At the r2SCAN and r2SCAN+rVV10 level, Ag2 S2 Se1 Te1 (#9) (remark: signs depend on the cell's orientation) shows an electrons' part of the Pockels coefficient (r33) of 3.12 pm/V, an electrons' part of the Pockels coefficient (r23) of 1.53 pm/V, an electrons' part of the Pockels coefficient (r42) of 1.75 pm/V, an electrons' part of the Pockels coefficient (r31) of -3.76 pm/V, an electrons' part of the Pockels coefficient (r53) of -3.30 pm/V and an electrons' part of the Pockels coefficient (r13) of 1.37 pm/V. At the r2SCAN meta-GGA level, Na3VO4·3H2O (#146) (remark: signs depend on the cell's orientation) shows an electrons' part of the Pockels coefficient (r22) of -1.05 pm/V, an electrons' part of the Pockels coefficient (r33) of -0.86 pm/V, an electrons' part of the Pockels coefficient (r11) of -0.25 pm/V, an electrons' part of the Pockels coefficient (r51) of 0.55 pm/V, an electrons' part of the Pockels coefficient (r41) of 0.00 pm/V and an electrons' part of the Pockels coefficient (r13) of 0.57 pm/V.